DFT results

According to MS1, trigonal TiCu2F6 (space group P-31m) has a conventional cell volume (9 atoms) of 108.8 Å³.